Computed values

crystal, symmetry, functional, volume of the conventional unit cell [Å³], number of atoms in the cell
InMn2Rh3, "P4/mmm, No. 123", r²SCAN, 89.12, 6